Computed values

formula	space group	system	functional	HSE06+G0W0 band gap [eV]	spin-conserving Eg^dir (G0W0/HSE06) [eV]	spin splitting of the conduction band edge (HSE06+G0W0) [eV]	splitting between majority- and minority-spin valence band edges in HSE06-based G0W0 [eV]
rhombohedral MgGe2VO6	R-3	start: HSE06	G0W0@HSE06	3.25	3.25	0.00	0.00